{"compound": "Pd9AlSn2", "space_group": "P4/mmm", "method": "DFT (r2SCAN)", "unit cell volume [Å³]": 187.0, "number of atoms in the cell": 12}
{"compound": "Pb2Zn3S2Se3", "space_group": "R3m", "method": "PET-OMat-S (machine-learned potential)", "unit cell volume (hexagonal axes) [Å³]": 832.3, "number of formula units Z": 3}
{"compound": "SnSi2C3", "space_group": "P3m1", "method": "rev-vdW-DF2", "unit cell volume (6 atoms) [Å³]": 76.08}
{"compound": "NdSBr", "space_group": "P4/nmm", "method": "SevenNet-0 (machine-learned potential)", "unit cell volume [Å³]": 149.8, "number of atoms in the cell": 6}
{"compound": "AuNi4Ti", "space_group": "F-43m", "method": "EAM (force field)", "unit cell volume (24 atoms) [Å³]": 312.4}
{"compound": "In2ScY2N5", "space_group": "Immm", "method": "DFT (PBE)", "unit cell volume (20 atoms) [Å³]": 267.9, "volume per atom [Å³]": 13.40}
{"compound": "Rh2O3(II)-type In2O3", "method": "PET-OMat-S (machine-learned potential)", "unit cell volume (Z = 4) [Å³]": 257.1}
{"compound": "Ti8Na3B18", "space_group": "R-3m", "method": "r²SCAN+rVV10", "unit cell volume (hexagonal axes, Z = 3) [Å³]": 870.9}
{"compound": "Cr3Si", "space_group": "Pm-3n", "method": "BEEF-vdW", "unit cell volume (8 atoms) [Å³]": 91.83, "volume per atom [Å³]": 11.48}
{"compound": "Ga2CoHf", "space_group": "I4mm", "method": "DFT (r2SCAN)", "unit cell volume [Å³]": 1188, "number of atoms in the cell": 80}
{"compound": "Zn2Cu5Gd2", "space_group": "R-3m", "method": "PBE+U", "unit cell volume (hexagonal axes, 54 atoms) [Å³]": 899.1}
{"compound": "Al3Nb5B", "space_group": "P6_3/mcm", "method": "DFT (r2SCAN)", "unit cell volume [Å³]": 285.8, "number of atoms in the cell": 18}
{"compound": "InMgAgS3", "space_group": "Cm", "method": "HISS+SOC", "unit cell volume (12 atoms) [Å³]": 285.6}
{"compound": "Al2TeSe", "space_group": "P-6m2", "method": "rev-vdW-DF2", "unit cell volume [Å³]": 226.0, "number of formula units Z": 2, "volume per atom [Å³]": 28.25}
{"compound": "Si3C", "space_group": "P3m1", "method": "DFT (PBEsol)", "unit cell volume (4 atoms) [Å³]": 58.11, "volume per atom [Å³]": 14.53}
{"compound": "Co3Si2", "space_group": "P-3m1", "method": "DFT (r2SCAN)", "unit cell volume (Z = 1) [Å³]": 56.25}